{"formula": "Sr₃MgRh₃", "sg": "Cmcm", "xc": "DFT-r2SCAN", "V_zz at the Mg nucleus [×10²¹ V/m²]": -2.81, "η of the EFG at Mg": 0.86, "modulus of the magnesium nuclear quadrupole coupling e²Qq/h [MHz]": 13.5, "highest-frequency Mg NQR line [MHz]": 3.66}
{"formula": "CoNi3Ir2", "sg": "Fddd", "xc": "DFT-r2SCAN", "V_zz at the Co nucleus [×10²¹ V/m²]": -3.99, "modulus of the cobalt nuclear quadrupole coupling e²Qq/h [MHz]": 40.5, "highest-frequency Co NQR line [MHz]": 8.26}
{"formula": "BaPt₃GeSb", "sg": "Cmcm", "xc": "DFT-r2SCAN", "V_zz at the Ba nucleus [×10²¹ V/m²]": 4.21, "η of the EFG at Ba": 0.81, "modulus of the barium nuclear quadrupole coupling e²Qq/h [MHz]": 24.0, "highest-frequency Ba NQR line [MHz]": 13.3, "V_zz at the Ge nucleus [×10²¹ V/m²]": -8.63, "η of the EFG at Ge": 0.69}
{"formula": "YScPt₄Ga₂", "sg": "P6̄m2", "xc": "DFT-r2SCAN", "V_zz at the Y nucleus [×10²¹ V/m²]": -4.90, "η of the EFG at Y": 0.00, "V_zz at the Sc nucleus [×10²¹ V/m²]": -1.89, "η of the EFG at Sc": 0.00, "modulus of the scandium nuclear quadrupole coupling e²Qq/h [MHz]": 10.0, "highest-frequency Sc NQR line [MHz]": 2.15}